DFT results

| compound | space group | method | result |
|---|---|---|---|
| Na3As-type trisodium antimonide | - | r2SCAN+rVV10 shifted to the HSE06 gap | calculated absorption edge offset above E<sub>g</sub> 0.08 eV; direct-transition absorption onset at α = 10 × 10⁴ cm⁻¹ 2.22 eV; optical absorption coefficient for vertical transitions at a wavelength of 589 nm 6.8 per μm; theoretical maximum power conversion efficiency of a 0.5 μm thick solar cell from direct absorption 29.1 % |
| Ga<sub>6</sub>ZnPb<sub>5</sub>S<sub>15</sub> | Ama2 | r2SCAN shifted to the HSE06 gap + spin-orbit coupling | calculated absorption edge offset above E<sub>g</sub> 0.07 eV; direct-transition absorption onset at α = 10 × 10⁴ cm⁻¹ 2.93 eV; optical absorption coefficient for vertical transitions at a wavelength of 589 nm 0.00 per μm; theoretical maximum power conversion efficiency of a 0.5 μm thick solar cell from direct absorption 8.7 % |
| AlInZnTe<sub>3</sub>Se | P1 | r2SCAN+rVV10 shifted to the HSE06 gap | calculated absorption edge offset above E<sub>g</sub> 0.12 eV; direct-transition absorption onset at α = 10 × 10⁴ cm⁻¹ 2.62 eV; optical absorption coefficient for vertical transitions at a wavelength of 589 nm 0.30 per μm; theoretical maximum power conversion efficiency of a 0.5 μm thick solar cell from direct absorption 18.0 % |
| BiSr<sub>2</sub>Cs<sub>2</sub>Sb | P4mm | r2SCAN shifted to the HSE06 gap + spin-orbit coupling | calculated absorption edge offset above E<sub>g</sub> 0.41 eV; direct-transition absorption onset at α = 10 × 10⁴ cm⁻¹ 2.18 eV; optical absorption coefficient for vertical transitions at a wavelength of 589 nm 8.3 per μm; theoretical maximum power conversion efficiency of a 0.5 μm thick solar cell from direct absorption 23.5 % |
| copper dibromide | C2/m | r2SCAN+rVV10 shifted to the HSE06 gap | calculated absorption edge offset above E<sub>g</sub> 0.70 eV; direct-transition absorption onset at α = 10 × 10⁴ cm⁻¹ 2.31 eV; optical absorption coefficient for vertical transitions at a wavelength of 589 nm 0.00 per μm; theoretical maximum power conversion efficiency of a 0.5 μm thick solar cell from direct absorption 10.9 % |
| RbTlCuCl4 | P21/m | r2SCAN+rVV10 shifted to the HSE06 gap | calculated absorption edge offset above E<sub>g</sub> 0.07 eV; direct-transition absorption onset at α = 10 × 10⁴ cm⁻¹ 2.21 eV; optical absorption coefficient for vertical transitions at a wavelength of 589 nm 0.00 per μm; theoretical maximum power conversion efficiency of a 0.5 μm thick solar cell from direct absorption 17.7 % |
| LiBiSnCl6 | P-31c | r2SCAN shifted to the HSE06 gap + spin-orbit coupling | calculated absorption edge offset above E<sub>g</sub> 0.08 eV; direct-transition absorption onset at α = 10 × 10⁴ cm⁻¹ 2.90 eV; optical absorption coefficient for vertical transitions at a wavelength of 589 nm 0.00 per μm; theoretical maximum power conversion efficiency of a 0.5 μm thick solar cell from direct absorption 14.0 % |
| KAgHfSe2S | P21/m | r2SCAN+rVV10 shifted to the HSE06 gap | calculated absorption edge offset above E<sub>g</sub> 0.40 eV; direct-transition absorption onset at α = 10 × 10⁴ cm⁻¹ 2.62 eV; optical absorption coefficient for vertical transitions at a wavelength of 589 nm 1.1 per μm; theoretical maximum power conversion efficiency of a 0.5 μm thick solar cell from direct absorption 16.5 % |
| CaCu2F9 | P321 | r2SCAN shifted to the HSE06 gap | calculated absorption edge offset above E<sub>g</sub> 0.01 eV; optical absorption coefficient for vertical transitions at a wavelength of 589 nm 9.1 per μm; theoretical maximum power conversion efficiency of a 0.5 μm thick solar cell from direct absorption 26.0 % |
| CoK<sub>5</sub>O<sub>2</sub>Te | P4/mmm | r2SCAN+rVV10 shifted to the HSE06 gap | calculated absorption edge offset above E<sub>g</sub> 0.00 eV; direct-transition absorption onset at α = 10 × 10⁴ cm⁻¹ 2.61 eV; optical absorption coefficient for vertical transitions at a wavelength of 589 nm 0.00 per μm; theoretical maximum power conversion efficiency of a 0.5 μm thick solar cell from direct absorption 15.3 % |
| LiV<sub>2</sub>P<sub>3</sub>O<sub>12</sub> | P2<sub>1</sub>/c | r2SCAN+U shifted to the HSE06 gap | calculated absorption edge offset above E<sub>g</sub> 0.05 eV; direct-transition absorption onset at α = 10 × 10⁴ cm⁻¹ 3.07 eV; optical absorption coefficient for vertical transitions at a wavelength of 589 nm 0.00 per μm; theoretical maximum power conversion efficiency of a 0.5 μm thick solar cell from direct absorption 7.8 % |
| C<sub>12</sub>H<sub>32</sub>Au<sub>2</sub>Cl<sub>8</sub>N<sub>2</sub>O<sub>6</sub> | P-1 | r2SCAN+rVV10 shifted to the HSE06 gap | calculated absorption edge offset above E<sub>g</sub> 0.06 eV; direct-transition absorption onset at α = 10 × 10⁴ cm⁻¹ 4.06 eV; optical absorption coefficient for vertical transitions at a wavelength of 589 nm 0.00 per μm; theoretical maximum power conversion efficiency of a 0.5 μm thick solar cell from direct absorption 7.4 % |
| AuKAsS<sub>3</sub> | C2/m | r2SCAN+rVV10 shifted to the HSE06 gap | calculated absorption edge offset above E<sub>g</sub> 0.48 eV; direct-transition absorption onset at α = 10 × 10⁴ cm⁻¹ 2.67 eV; optical absorption coefficient for vertical transitions at a wavelength of 589 nm 0.00 per μm; theoretical maximum power conversion efficiency of a 0.5 μm thick solar cell from direct absorption 12.8 % |
| orthorhombic dicalcium silicide | Pnma | r2SCAN shifted to the HSE06 gap | calculated absorption edge offset above E<sub>g</sub> 0.41 eV; direct-transition absorption onset at α = 10 × 10⁴ cm⁻¹ 1.73 eV; optical absorption coefficient for vertical transitions at a wavelength of 589 nm 49 per μm; theoretical maximum power conversion efficiency of a 0.5 μm thick solar cell from direct absorption 16.9 % |
| TiY<sub>2</sub>S<sub>5</sub> | Pnma | r2SCAN shifted to the HSE06 gap | calculated absorption edge offset above E<sub>g</sub> 0.18 eV; direct-transition absorption onset at α = 10 × 10⁴ cm⁻¹ 2.29 eV; optical absorption coefficient for vertical transitions at a wavelength of 589 nm 3.5 per μm; theoretical maximum power conversion efficiency of a 0.5 μm thick solar cell from direct absorption 23.4 % |
| EuGeB<sub>2</sub>O<sub>6</sub> | R-3 | r2SCAN shifted to the HSE06 gap | calculated absorption edge offset above E<sub>g</sub> 0.11 eV; direct-transition absorption onset at α = 10 × 10⁴ cm⁻¹ 2.87 eV; optical absorption coefficient for vertical transitions at a wavelength of 589 nm 0.00 per μm; theoretical maximum power conversion efficiency of a 0.5 μm thick solar cell from direct absorption 11.9 % |